{"compound": "Cd5HgS5Se", "space_group": "No. 8", "method": "r²SCAN", "unit cell volume (Z = 2) [Å³]": 627.3}
{"compound": "Li4Cd3ZnP4", "space_group": "P-4m2", "method": "r²SCAN", "unit cell volume (12 atoms) [Å³]": 215.8}
{"compound": "Fe4Pt3Pd", "space_group": "No. 47", "method": "r²SCAN", "cell volume V (Z = 1) [Å³]": 110.8}
{"compound": "Y5Ir19P12", "space_group": "P-62m", "method": "r²SCAN", "volume of the conventional unit cell [Å³]": 547.2, "number of formula units Z": 1}